{"formula": "Sn", "source": "measured", "Sommerfeld coefficient [mJ/(mol K²)]": 1.84}
{"formula": "YNi4.5Al0.5 (polycrystal)", "source": "measured", "Sommerfeld coefficient [mJ/(mol K²)]": 26.88}
{"formula": "YbSbPd (heavy-fermion low-temperature C/T)", "source": "measured", "Sommerfeld coefficient [mJ/(mol K²)]": 471}
{"formula": "Pt", "source": "measured", "Sommerfeld coefficient [mJ/(mol K²)]": 6.55}
{"formula": "Cu (low-temperature linear term, rough value)", "source": "measured", "Sommerfeld coefficient [mJ/(mol K²)]": 0.669}
{"formula": "La (low temperature)", "source": "measured", "Sommerfeld coefficient [mJ/(mol K²)]": 10}
{"formula": "Sn", "source": "measured", "Sommerfeld coefficient [mJ/(mol K²)]": 1.67}
{"formula": "Cr", "source": "measured", "Sommerfeld coefficient [mJ/(mol K²)]": 1.54}
{"formula": "SmOs4Sb12 (filled skutterudite, approximate)", "source": "measured", "Sommerfeld coefficient [mJ/(mol K²)]": 881}
{"formula": "Nb0.2Mo0.8 (bcc)", "source": "measured", "Sommerfeld coefficient [mJ/(mol K²)]": 1.49}
{"formula": "URu2Si2", "source": "measured", "Sommerfeld coefficient [mJ/(mol K²)]": 70}
{"formula": "Mo0.298Re0.288Ru0.361Pd0.010Pt0.043 (P63/mmc, hcp)", "source": "measured", "Sommerfeld coefficient [mJ/(mol K²)]": 3.55}
{"formula": "CeB6", "source": "measured", "Sommerfeld coefficient [mJ/(mol K²)]": 249.9}
{"formula": "Li", "source": "measured", "Sommerfeld coefficient [mJ/(mol K²)]": 1.65}
{"formula": "La (β)", "source": "measured", "Sommerfeld coefficient [mJ/(mol K²)]": 11.3}
{"formula": "Au", "source": "measured", "Sommerfeld coefficient [mJ/(mol K²)]": 0.753}